DFT-r2SCAN run on NbWCo2 (P-3) finished: unit cell volume = 1130 Å³, number of atoms in the cell = 80
PET-OMat-S (machine-learned potential) run on tungsten ruthenium cobalt silicide WRu₃CoSi₅ (P4mm, tetragonal) finished: conventional cell volume = 126.3 Å³, number of formula units Z = 1
DFT-PBEsol run on Ag-Al compound Ag₄Al (Immm, orthorhombic) finished: conventional cell volume = 163.1 Å³, number of formula units Z = 2
r2SCAN+rVV10 run on scandium zirconium iron silicide ScZrFeSi₂ (C2/m, monoclinic) finished: unit cell volume = 316.6 Å³, number of formula units Z = 4
B3LYP run on B19 TiPd finished: cell volume = 64.48 Å³, number of formula units Z = 2
DFT-r2SCAN run on scandium indium silicide Sc₅In₂Si₂ (Cmce, orthorhombic) finished: unit cell volume = 766.4 Å³, number of atoms in the cell = 36, volume per atom = 21.29 Å³
DFT-r2SCAN run on Cd₂STe (R3m, rhombohedral) finished: volume of the unit cell (hexagonal axes) = 722.5 Å³, number of formula units Z = 6
DFT-r2SCAN run on manganese titanium vanadium oxide MnTiVO₄ (Cm, monoclinic) finished: volume of the unit cell = 148.0 Å³, number of atoms in the cell = 14, volume per atom = 10.57 Å³
r2SCAN+D3(BJ) run on AgCuCdSiSe₄ (I4̄, tetragonal) finished: unit cell volume = 376.4 Å³, number of formula units Z = 2
r2SCAN+rVV10 run on AgCuMgSiTe₄ (Pc, monoclinic) finished: unit cell volume = 464.2 Å³, number of formula units Z = 2, volume per atom = 29.01 Å³
PET-MAD-S 1.6 (machine-learned potential) run on CaLaSe2 (P4/mmm) finished: cell volume V (4 atoms) = 109.5 Å³, volume per atom = 27.39 Å³
DFT-PBEsol run on Ta-Rh-Al compound TaRh₄Al₅ (P4/mmm, tetragonal) finished: volume of the unit cell = 137.6 Å³, number of atoms in the cell = 10
MS-B86bl run on Ta-Fe-Al-Ga compound Ta₆FeAlGa (P6̄, hexagonal) finished: unit cell volume (Z = 1) = 147.7 Å³
DFT-PBEsol run on AlBNAs (Pmm2) finished: cell volume V (Z = 1) = 48.66 Å³
MACE-MPA-0 (machine-learned potential) run on Co₂Si₃Ge (Pn3̄m, cubic) finished: cell volume = 162.1 Å³, number of formula units Z = 2
DFT-r2SCAN run on CdIn4Sb4Se (Cm) finished: unit cell volume (20 atoms) = 679.8 Å³
DFT-PBEsol run on Pt₄SiGe₃ (Pm, monoclinic) finished: volume of the conventional unit cell = 126.9 Å³, number of formula units Z = 1
DFT-HSE06 run on Ti-Sn compound Ti₂Sn (I4/mmm, tetragonal) finished: cell volume (Z = 2) = 108.0 Å³, volume per atom = 18.00 Å³
DFT-r2SCAN run on Au₃PO₄ (P4̄3m, cubic) finished: unit cell volume = 117.6 Å³, number of atoms in the cell = 8, volume per atom = 14.70 Å³
PBE+D3(BJ) run on ScGaSe₂Te (R3m, rhombohedral) finished: volume of the conventional unit cell (hexagonal axes, 15 atoms) = 363.4 Å³
DFT-PBEsol run on rubidium hydrosulfide (R3m, rhombohedral) finished: unit cell volume (hexagonal axes) = 229.3 Å³, number of atoms in the cell = 9
DFT-r2SCAN run on rhodium (Im3̄m, cubic) finished: unit cell volume = 28.58 Å³, number of atoms in the cell = 2
DFT-r2SCAN run on MnRuIrGe (F-43m) finished: volume of the conventional unit cell (16 atoms) = 218.6 Å³, volume per atom = 13.66 Å³
PET-OMAD-S (machine-learned potential) run on GaAlSb2 (R3m) finished: unit cell volume (hexagonal axes) = 346.0 Å³, number of formula units Z = 3, volume per atom = 28.83 Å³